{"formula": "hexagonal YPt3H4", "sg": "P6_3/mmc, #194", "xc": "r2SCAN", "net spin moment [μ_B/atom]": 0.00}
{"formula": "orthorhombic Cs2CuNbTe4", "sg": "Fddd, #70", "xc": "r2SCAN", "optical permittivity ε_opt": 5.70}
{"formula": "Hf2N2O", "sg": "C2/m", "case": "(100) surface, 17.8 Å film", "xc": "PBEsol", "⟨dNN⟩ [angstrom]": 2.091, "film thickness measured between the outermost atomic centers [angstrom]": 16.34, "shortest interatomic distance d_min [angstrom]": 1.967}
{"formula": "scheelite-type BaWO4", "sg": "I41/a", "xc": "PET-OMAD-S (machine-learned potential)", "cell volume per atom [Å^3/atom]": 16.5}
{"formula": "tetragonal Mn2Rh4AlSi", "sg": "I4_1/amd, #141", "xc": "r2SCAN", "mass density [g/cm^3]": 8.98, "signed distance to the hull of all other phases (positive above) [meV atom⁻¹]": -29, "atomization energy per atom [eV atom⁻¹]": 5.39, "DOS at EF [per eV per atom]": 0.14}
{"formula": "tetragonal Sr3Hg2", "sg": "P4/mbm, #127", "xc": "r2SCAN+rVV10", "cell volume per atom [Å^3/atom]": 35.5}
{"formula": "A15 Mo3Ge", "sg": "Pm-3n", "xc": "TPSS", "remark": "doubtful", "near-Fermi-level density of states (DOS, window half-width ≈ 0.2 eV) [states/eV per atom]": 0.435}
{"formula": "AlB2N2P", "sg": "I-4m2", "xc": "PBEsol", "directional harmonic mean hole mass ⟨1/mh*⟩⁻¹ [mₑ]": 0.369}
{"formula": "L12 TaRh3", "xc": "LDA", "attenuation length at a wavelength of 30.4 nm from time-dependent DFT [nm]": 8.4, "attenuation length at a wavelength of 58.4 nm from time-dependent DFT [nm]": 4.6, "reflectivity at 30.4 nm (TDDFT) [%]": 2.57, "reflectivity at 58.4 nm (TDDFT) [%]": 27.3}
{"formula": "tetragonal RhCuAl2", "sg": "P4/mmm, #123", "xc": "LDA", "lowest optical-branch frequency at the BZ center (negative for an imaginary mode) [1/cm]": 132.8}
{"formula": "ice VIII (H2O)", "xc": "rev-vdW-DF2", "calculated Eg [eV]": 5.29, "measured": "H2O (ice, P63/mmc): optical gap = 7.4 eV (ultraviolet absorption edge)"}
{"formula": "monoclinic La2AlRhO6", "sg": "P2_1/c, #14", "xc": "r2SCAN+rVV10", "cell volume per atom [Å^3/atom]": 11.6}
{"formula": "hexagonal CsSrAu4", "sg": "P6/mmm, #191", "xc": "r2SCAN", "300 K resistivity of 8-nm-wide square nanowires calculated with the r²SCAN functional [μΩ·cm]": 28.6}
{"formula": "MnZrN", "sg": "P4/nmm", "xc": "r2SCAN+rVV10", "maximum magnetic moment on an individual atom [μB]": 3.01, "Js [T]": 0.00, "absolute spin polarisation at the Fermi level [%]": 0.0, "E(lowest non-FM order) − E(FM) [meV per magnetic atom]": -38.1}
{"formula": "antiperovskite Ca3PbO", "sg": "Pm-3m, #221", "case": "pressure: 3 GPa", "xc": "PBEsol", "calculated Eg [eV]": 0.00}
{"formula": "monoclinic KAgI2", "sg": "C2/c, #15", "xc": "r2SCAN+rVV10", "net spin moment [μ_B/atom]": 0.00}